Task: estimate the PBEsol+DMFT result for LaCoIrGe2 [I-4m2].
Answer: electronic heat capacity coefficient γ 7.525 mJ/(mol K²)

Task: estimate the r2SCAN result for InLa4Si [P21/m].
Answer: energy above hull 35 meV/atom, cohesive energy 4.32 eV/atom, states at Fermi level 0.67 per eV per atom, unenhanced Sommerfeld coefficient 9.48 mJ/(mol K²) and density 6.11 g/cm³